LaCo4B4 (space group P4_2/n)
functional: a learned potential, quasi-harmonic to first order, on a structure that the potential relaxed and DFT didn't
αL (directional avg., 300 K, ML potential): 7.3 10⁻⁶/K
average linear CTE (300–1000 K, MLIP): 8.7 10⁻⁶/K
mean Grüneisen constant at 300 K using a machine-learned force field: 1.43
thermal pressure coefficient αK_T at 300 K (MLIP): 4.26 MPa/K
αa(300 K) from a machine-learned interatomic potential: 8.0 10⁻⁶/K
linear thermal expansion coefficient along the b axis at 300 K from a machine-learned potential: 8.0 10⁻⁶/K